r2SCAN with HSE06 band edges gives a lithium-on-calcium substitution in monoclinic Ca2Ge3O8 (C2/m) (under the most favorable growth conditions for the defect) (remark: further charges may be stable) an E_form (EF at midgap) of 0.79 eV.
r2SCAN with HSE06 band edges gives F on O's site in pre-perovskite PbTiO3 (I4/m) (site 8h at 0.26 0.55 0, in the growth that favours it most) (remark: further charges may be stable) an E_form (EF at midgap) of -0.43 eV.